Simulation summary

Compound & Space group & System & Method & Result \\
\hline
CdMg3O4 & Pmmm & - & GGA-PBEsol & lowest optical phonon at the zone centre (negative if imaginary) 117.8 cm⁻¹; mean electronic relative permittivity 3.974; long-wavelength refractive index (mean over directions) 1.994 \\
PdBaGe3 & I4mm & ε_[110] = -2%, uniaxial & GGA-PBEsol & lowest optical phonon at the zone centre (negative if imaginary) 98.48 cm⁻¹ \\
TaTiZn & P4/nmm & - & GGA-PBEsol & lowest optical phonon at the zone centre (negative if imaginary) 100.9 cm⁻¹; resistivity from phonons at 300 K (in the basal plane) 22.53 μΩ cm; resistivity from phonons at 300 K (along c) 52.39 μΩ cm; electron-phonon coupling constant λ 0.467; electrons' mean free path at 300 K 4.270 nm \\
Cr2O & P-3m1 & on the lattice of V2O & GGA-PBEsol & lowest optical phonon at the zone centre (negative if imaginary) -77.91 cm⁻¹ \\
Cu3Ni2Zr & P6/mmm & - & PET-OMat-S (machine-learned potential) & lowest optical phonon at the zone centre (negative if imaginary) 14.56 cm⁻¹ \\
Cd3Mg2Te5 & I-4m2 & - & r2SCAN+D3(BJ) & lowest optical phonon at the zone centre (negative if imaginary) 29.82 cm⁻¹; mean electronic relative permittivity 6.298; long-wavelength refractive index (mean over directions) 2.510 \\
Zn2ZrTi & P4mm & - & PET-OMAD-S (machine-learned potential) & lowest optical phonon at the zone centre (negative if imaginary) 122.1 cm⁻¹ \\
CuTlS & P4/nmm & - & LDA & lowest optical phonon at the zone centre (negative if imaginary) 35.89 cm⁻¹ \\
GaAgZr4 & I422 & ε_[100] = -2.4%, uniaxial & r²SCAN & lowest optical phonon at the zone centre (negative if imaginary) 95.53 cm⁻¹ \\
Zn3MgSe2Te2 & P3m1 & pressure: 6 GPa & r²SCAN & lowest optical phonon at the zone centre (negative if imaginary) 20.55 cm⁻¹ \\
Nb10CoRh & C2/m & -3% biaxial strain in the (100) plane & r²SCAN & lowest optical phonon at the zone centre (negative if imaginary) 79.41 cm⁻¹ \\
PbGaV4 & P4/mmm & - & HSE06 & lowest optical phonon at the zone centre (negative if imaginary) 99.12 cm⁻¹ \\